DFT results

InAlS2 (C2/c) / vdW-DF-C09 / volume 22.6 Å3/atom
NaMgZnAlS$_4$ (I$\bar{4}$) / DFT (r2SCAN) / volume 21.9 Å3/atom
In$_5$AlN$_3$P$_3$ (P3m1) / PET-OMAD-S (machine-learned potential) / volume 19.3 Å3/atom
PbZn$_4$Te$_3$Se$_2$ (C2/m) / PET-MAD-S 1.6 (machine-learned potential) / volume 23.7 Å3/atom